First-principles data

crystal & space group & theory & linear specific heat coefficient γ [mJ/(mol K²)] \\
\hline
tetragonal Au$_{4}$Ti & I4/m & PBEsol+DMFT & 8.210 \\